Within DFT-r2SCAN, Al2 Ca1 Ir1 Rh1 (P4/nmm) is found to have a lightness (L*) of 81, a CIELAB a* of 0.00, a colour coordinate b* of 2 and a chroma in the CIE L*a*b* colour space of 2.
Within DFT-r2SCAN, Au1 Pd1 Ta1 Ti1 (P4mm) is found to have a lightness (L*) of 81, a CIELAB a* of -3, a colour coordinate b* of 8 and a chroma in the CIE L*a*b* colour space of 9.
TaWMo (P3m1) was studied in DFT-r2SCAN, where its lightness (L*) equals 80, its CIELAB a* equals 2, its colour coordinate b* equals 0.00 and its chroma in the CIE L*a*b* colour space equals 2.
TiIrCuZn (F-43m) was studied in DFT-r2SCAN, where its lightness (L*) equals 76, its CIELAB a* equals 4, its colour coordinate b* equals 0.00 and its chroma in the CIE L*a*b* colour space equals 4.
BiHfSe (P3m1) was studied in r2SCAN+rVV10, where its lightness (L*) equals 76, its CIELAB a* equals -1, its colour coordinate b* equals 10 and its chroma in the CIE L*a*b* colour space equals 10.
Cu1 Pt1 Sc1 Sn1 (F$\bar{4}$3m) was studied in DFT-r2SCAN, where its lightness (L*) equals 80, its CIELAB a* equals 3, its colour coordinate b* equals 16 and its chroma in the CIE L*a*b* colour space equals 16.
Al9 Ba1 Sr4 (R$\bar{3}$m) was studied in DFT-r2SCAN, where its lightness (L*) equals 80, its CIELAB a* equals -3, its colour coordinate b* equals 0.00 and its chroma in the CIE L*a*b* colour space equals 3.
Within r2SCAN+rVV10, As2 Ba1 Zr1 (R3m) is found to have a lightness (L*) of 62, a CIELAB a* of 8, a colour coordinate b* of -2 and a chroma in the CIE L*a*b* colour space of 8.
Bi1 In1 Pd1 (Cmcm) was studied in r2SCAN+rVV10, where its lightness (L*) equals 84, its CIELAB a* equals -1, its colour coordinate b* equals 2 and its chroma in the CIE L*a*b* colour space equals 2.
Al1 Sc1 Zn17 (R3m) was studied in DFT-r2SCAN, where its lightness (L*) equals 87, its CIELAB a* equals -1, its colour coordinate b* equals -2 and its chroma in the CIE L*a*b* colour space equals 2.
Within DFT-r2SCAN, Rh4 Sc3 Sn1 (R$\bar{3}$m) is found to have a lightness (L*) of 70, a CIELAB a* of 2, a colour coordinate b* of 7 and a chroma in the CIE L*a*b* colour space of 7.
Within DFT-r2SCAN, Ca1 Ga1 In1 Sn1 (Pmmm) is found to have a lightness (L*) of 90, a CIELAB a* of 1, a colour coordinate b* of 1 and a chroma in the CIE L*a*b* colour space of 1.
Mg1 Sn3 (P6$_{3}$/mmc) was studied in DFT-r2SCAN, where its lightness (L*) equals 95, its CIELAB a* equals -1, its colour coordinate b* equals 1 and its chroma in the CIE L*a*b* colour space equals 1.
Co5 Ni4 (I4/mmm) was studied in DFT-r2SCAN, where its lightness (L*) equals 83, its CIELAB a* equals 1, its colour coordinate b* equals 0.00 and its chroma in the CIE L*a*b* colour space equals 1.
V1 Zr1 (P4/nmm) was studied in DFT-r2SCAN, where its lightness (L*) equals 78, its CIELAB a* equals 2, its colour coordinate b* equals 0.00 and its chroma in the CIE L*a*b* colour space equals 2.
Co2 Ni1 Pt1 (I$\bar{4}$m2) was studied in DFT-r2SCAN, where its lightness (L*) equals 84, its CIELAB a* equals 0.00, its colour coordinate b* equals -1 and its chroma in the CIE L*a*b* colour space equals 1.
Within DFT-r2SCAN, Pd4 Pt1 Zn5 (P4/mmm) is found to have a lightness (L*) of 80, a CIELAB a* of 1, a colour coordinate b* of 7 and a chroma in the CIE L*a*b* colour space of 7.
Hf2 In1 W1 (P4/mmm) was studied in DFT-r2SCAN, where its lightness (L*) equals 75, its CIELAB a* equals 0.00, its colour coordinate b* equals 1 and its chroma in the CIE L*a*b* colour space equals 1.
Within DFT-r2SCAN, YRh2Zn3 (Cmcm) is found to have a lightness (L*) of 79, a CIELAB a* of 0.00, a colour coordinate b* of 9 and a chroma in the CIE L*a*b* colour space of 9.
Within DFT-r2SCAN, La1 Pd5 Sn2 (Immm) is found to have a lightness (L*) of 75, a CIELAB a* of 1, a colour coordinate b* of 3 and a chroma in the CIE L*a*b* colour space of 3.
Within DFT-r2SCAN, N7 Th2 U2 (Fd$\bar{3}$m) is found to have a lightness (L*) of 63, a CIELAB a* of -1, a colour coordinate b* of -7 and a chroma in the CIE L*a*b* colour space of 7.
Mo1 Pd1 Pt4 (C2/m) was studied in DFT-r2SCAN, where its lightness (L*) equals 87, its CIELAB a* equals -2, its colour coordinate b* equals 0.00 and its chroma in the CIE L*a*b* colour space equals 2.
Mg5ZrZn6 (Cmmm) was studied in DFT-r2SCAN, where its lightness (L*) equals 85, its CIELAB a* equals 0.00, its colour coordinate b* equals 1 and its chroma in the CIE L*a*b* colour space equals 1.
Al4 Ga3 Zn2 (C2/m) was studied in DFT-r2SCAN, where its lightness (L*) equals 96, its CIELAB a* equals -1, its colour coordinate b* equals -1 and its chroma in the CIE L*a*b* colour space equals 1.